Computed values

CdSnS₂ in R3m, no. 160, same cell size and shape as CdZnS₂ by PET-MAD-S 1.6 (machine-learned potential) -> min. optical phonon freq. at Γ (imag. as negative) 20.18 cm⁻¹
Ti₃HfCN₃ in P4mm, no. 99 by SevenNet-0 (machine-learned potential) -> min. optical phonon freq. at Γ (imag. as negative) 99.34 cm⁻¹
MgZnSe2 in R-3m by PET-MAD-S 1.6 (machine-learned potential) -> min. optical phonon freq. at Γ (imag. as negative) 64.37 cm⁻¹
RuIrPtCu in P3m1, no. 156 by r2SCAN meta-GGA -> min. optical phonon freq. at Γ (imag. as negative) 56.11 cm⁻¹
wurtzite carborundum, under biaxial strain of -0.75% in the (101̄0) plane by GFN1-xTB (tight binding) -> min. optical phonon freq. at Γ (imag. as negative) 230.7 cm⁻¹
AuAg2Sn in P-3m1 by GGA-PBEsol -> min. optical phonon freq. at Γ (imag. as negative) 42.23 cm⁻¹, basal-plane resistivity due to electron-phonon scattering at 300 K 7.845 μΩ-cm, phonon-limited electrical resistivity ρc at 300 K 10.11 μΩ-cm, electron-phonon coupling strength λ 0.511, mean free path of electrons at 300 K 11.01 nm
HfWMoC₂ in R3m, no. 160 by PET-MAD-S 1.6 (machine-learned potential) -> min. optical phonon freq. at Γ (imag. as negative) 90.25 cm⁻¹
WS₃ (tungsten(VI) sulfide) in Pm3̄m, no. 221, under biaxial strain of +2.4% in the (111) plane by optB88-vdW (remark: doubtful) -> min. optical phonon freq. at Γ (imag. as negative) -68.92 cm⁻¹
LiAlSi in F-43m, +2% biaxial strain in the (110) plane by PBEsol+D3(BJ) -> min. optical phonon freq. at Γ (imag. as negative) 340.6 cm⁻¹
B2 ruthenium monoaluminide, under biaxial strain of +0.8% in the (001) plane by SevenNet-0 (machine-learned potential) -> min. optical phonon freq. at Γ (imag. as negative) 178.9 cm⁻¹
TaNbN₂ in Pmm2, no. 25 by GGA-PBEsol -> min. optical phonon freq. at Γ (imag. as negative) 208.9 cm⁻¹
Ge₃Sn in P6₃mc, no. 186 by PET-OMat-S (machine-learned potential) -> min. optical phonon freq. at Γ (imag. as negative) 35.42 cm⁻¹
NbWMoNi in F-43m by DFT-LDA -> min. optical phonon freq. at Γ (imag. as negative) 127.0 cm⁻¹
HfSiC2 in P3m1, at 6 GPa by GGA-PBEsol -> min. optical phonon freq. at Γ (imag. as negative) 159.6 cm⁻¹, orientation-averaged phonon thermal conductivity at 300 K 36.97 W/m-K, κL (⊥ c, 300 K) 45.36 W/m-K, direction-averaged lattice contribution to the thermal conductivity at 300 K with every element isotopically pure 37.91 W/m-K
Ga₃AlP₄ in P4̄3m, no. 215 by GGA-PBEsol -> min. optical phonon freq. at Γ (imag. as negative) 96.31 cm⁻¹, orientation-averaged phonon thermal conductivity at 300 K 55.54 W/m-K, direction-averaged lattice contribution to the thermal conductivity at 300 K with every element isotopically pure 57.58 W/m-K
W₂Ta in P3̄m1, no. 164 by EAM (force field) -> min. optical phonon freq. at Γ (imag. as negative) 112.4 cm⁻¹